Computed values

r2SCAN+rVV10 gives RbLa2CuSe4 (rubidium lanthanum copper selenide) (space group Cmcm, orthorhombic) an E above hull of 0.0 meV/atom, a cohesive energy per atom of 4.85 eV atom⁻¹ and a mass per unit volume of 5.31 g cm⁻³.
r²SCAN gives Rb3NpF6 (rubidium neptunium fluoride) (space group P21/c, monoclinic) an E above hull of 47 meV/atom, a cohesive energy per atom of 4.57 eV atom⁻¹, a mass per unit volume of 4.57 g cm⁻³ and a formation enthalpy with spin-orbit coupling of -3.358 eV atom⁻¹.